Task: estimate the r2SCAN, static, by perturbation theory result for Li(NH3)I (space group #36).
Answer: largest static d for like polarisations 1.39 pm/V and powder-averaged static d 0.79 pm/V